Computed values

Ag3NbS4 [P-43m], Nb on Ag's site, in the growth that favours it most / r2SCAN+rVV10 with HSE06 band edges / formation energy with Fermi level in mid gap: 2.93 eV
InMg6Sn5 [Immm] / r2SCAN meta-GGA / field gradient Vzz (In): -5.18 ×10²¹ V/m² / field gradient's asymmetry (In): 0.03 / quadrupole coupling size (In): 96.7 MHz / highest NQR line (In): 16.1 MHz
Ba3O9Sc2U [P-3m1] / r2SCAN meta-GGA / mean Bader basin volume (Ba): 22.8 Å³ / mean Bader basin volume (Sc): 8.3 Å³ / mean Bader basin volume (U): 13.6 Å³ / mean Bader basin volume (O): 14.0 Å³
Ga6SnZn [P-1] / r2SCAN meta-GGA / permittivity at 633 nm (ε1): -26 / permittivity at 633 nm (ε2): 34
PtCu4Ga [P-3m1], (10-10) surface, 14.4 Å film / AM05 (remark: doubtful: it includes the strain energy of another functional's geometry) / surface energy: 1.39 J/m2
Rb4Nd3SmSe8 [R-3m] / HSE06 hybrid DFT (remark: 4f levels left out) / calculated band gap: 2.64 eV
rhombohedral LaAlO3 [R-3c] / DFT (PBEsol) (remark: doubtful: the cell is unstable against strain in DFT) / Young's modulus (Hill average): 216.0 GPa / Poisson's ratio (Hill average): 0.319 / longitudinal speed of sound in a polycrystal: 6.839 km/s / transverse speed of sound in a polycrystal: 3.527 km/s / elastic Debye temperature: 532.1 K
KBaVO4 [Pnma] / r2SCAN meta-GGA / electron density of states mass: 20 m_e / effective density of conduction states at 300 K: 2.2e+21 per cm³ / distance to the next conduction band: 0.00 eV / hole mass: 4.3 m_e / hole density of states mass: 7.4 m_e / effective density of valence states at 300 K: 5.1e+20 per cm³